DFT results

Task: estimate the r2SCAN+rVV10 result for HgO4Re (R-3m).
Answer: unit cell volume (hexagonal axes, 36 atoms) 669.2 Å³ and volume per atom 18.59 Å³

Task: estimate the r2SCAN meta-GGA result for AsMgNi (F-43m).
Answer: unit cell volume (Z = 4) 188.3 Å³

Q: What does DFT (PBEsol) give for beta-CdIn2Se4 (I-4)?
A: The unit cell volume (Z = 2) is 394.9 Å³.

Q: What does PET-OMAD-S (machine-learned potential) give for Al2N3Sc (I-4m2)?
A: The unit cell volume (12 atoms) is 139.7 Å³ and the volume per atom is 11.64 Å³.

Task: estimate the DFT (PBEsol) result for CNZr3 (R3c).
Answer: unit cell volume (hexagonal axes, Z = 6) 437.8 Å³ and volume per atom 14.59 Å³

Q: What does rVV10 give for CoAsS4 (C2/m)?
A: The unit cell volume is 223.9 Å³ and the number of formula units Z is 2.

Task: estimate the PBE+D3(BJ) result for beta-GaS (P63/mmc).
Answer: unit cell volume (Z = 4) 174.1 Å³

Task: estimate the r2SCAN meta-GGA result for Nb4S4Ti (P-1).
Answer: unit cell volume 308.5 Å³ and number of formula units Z 2

Task: estimate the PET-MAD-S 1.6+D3(BJ) (machine-learned potential) result for AlAs4In3 (Cm).
Answer: unit cell volume 424.3 Å³ and number of formula units Z 2

Q: What does HSE06 hybrid DFT give for CGeSi (Ima2)?
A: The unit cell volume is 161.7 Å³ and the number of atoms in the cell is 12.

Task: estimate the r2SCAN+U result for HfMg2O6V2 (Pnma).
Answer: unit cell volume (Z = 4) 473.9 Å³ and volume per atom 10.77 Å³

Task: estimate the r2SCAN meta-GGA result for La3Ni2Sn7 (Cmmm).
Answer: unit cell volume (24 atoms) 599.0 Å³ and volume per atom 24.96 Å³

Task: estimate the r2SCAN meta-GGA result for Ca3Ni2In2 (Pbcm).
Answer: unit cell volume 661.1 Å³ and number of formula units Z 4

Q: What does r2SCAN+rVV10 give for Cl6Fr2HoK (Fm-3m)?
A: The unit cell volume is 1359 Å³ and the number of formula units Z is 4.

Task: estimate the r2SCAN meta-GGA result for NaLiS (P4/nmm).
Answer: unit cell volume (6 atoms) 104.5 Å³

Task: estimate the r2SCAN meta-GGA result for AgGa3In2S4Se4 (P2).
Answer: unit cell volume (14 atoms) 349.9 Å³